Simulation summary

YRuSb2(100) surface (No. 129) (13.0 Å film) was studied in PET-MAD-S 1.6 (machine-learned potential), where its surface energy γ equals 1.09 J m-2.
Within r²SCAN+rVV10, GaSeBr (No. 31) is found to have a volume of 27.4 Å³/atom.
Within r²SCAN with spin–orbit coupling, HoAgPb (No. 186) (remark: The undoped crystal's own electrons and holes change the coefficient by 10 μV/K or more up to 10²⁰ per cm³ at 300 K, up to 10²¹ at 600 K and up to 10²¹ at 900 K, and the second set's often at heavier doping and lower temperature too. Those values, of which some even have their sign reversed, hang on the overlap, and on giving electrons and holes the same relaxation time. r2SCAN can close a real gap) is found to have a thermopower S (undoped, T = 300 K) of -15 uV/K, a thermopower S (undoped, T = 600 K) of -28 uV/K and a thermopower S (undoped, T = 900 K) of -34 uV/K.
Within r2SCAN meta-GGA, γ-Au5Zn8 (No. 217) is found to have a Fermi-level DOS including spin-orbit effects of 0.13 per eV per atom.